We ran r2SCAN meta-GGA on ordered PbZr0.5Ti0.5O3 [I4mm] and found that its unit cell volume is 271.8 Å³ and its number of atoms in the cell is 20. We ran optB88-vdW on TaMoSe2Te2 [P3m1] and found that its cell volume (6 atoms) is 147.4 Å³ and its volume per atom is 24.57 Å³. We ran TPSS on B2 PtAl [Pm-3m] and found that its unit-cell volume is 29.13 Å³ and its number of atoms in the cell is 2. We ran PET-OMAD-S (machine-learned potential) on AuPdIn [F-43m] and found that its cell volume is 243.2 Å³ and its number of atoms in the cell is 12. When Be3ScN3 [R-3] is calculated with r2SCAN meta-GGA, the cell volume V (hexagonal axes) is 350.3 Å³, the number of atoms in the cell is 42 and the volume per atom is 8.340 Å³. When VMoS5 [I4mm] is calculated with vdW-DF-C09, the unit-cell volume (14 atoms) is 416.0 Å³ and the volume per atom is 29.72 Å³. When Bi3Ga5O12 [Pm] is calculated with r2SCAN meta-GGA, the volume of the conventional unit cell is 793.2 Å³ and the number of formula units Z is 3. We ran DFT-LDA on Fe2B [I4/mcm] and found that its volume of the unit cell is 98.80 Å³ and its number of atoms in the cell is 12. We ran r²SCAN+rVV10 on Na4HgSb2 [R-3m] and found that its conventional cell volume (hexagonal axes, 21 atoms) is 694.0 Å³. We ran PET-OMat-S (machine-learned potential) on Ag2BiAlSe4 [C2/m] and found that its unit cell volume (16 atoms) is 364.1 Å³. We ran r2SCAN meta-GGA on Co3AgAl4 [P4/mmm] and found that its unit-cell volume (Z = 1) is 100.0 Å³. When C2CuN2Se2 [C2/m] is calculated with rVV10, the volume of the unit cell is 255.0 Å³, the number of atoms in the cell is 14 and the volume per atom is 18.21 Å³. When PtAgAu2 [P2/m] is calculated with MACE-MPA-0 (machine-learned potential), the volume of the unit cell is 207.2 Å³ and the number of formula units Z is 3. We ran DFT (PBEsol) on Pb4S2SeTe [Cmmm] and found that its cell volume V is 451.7 Å³ and its number of formula units Z is 2. We ran HSE06 hybrid DFT on Cu5Sn [R32] and found that its unit cell volume (hexagonal axes) is 245.0 Å³ and its number of formula units Z is 3. We ran DFT-LDA on GaAl2PAs2 [P3m1] and found that its cell volume V (6 atoms) is 129.4 Å³.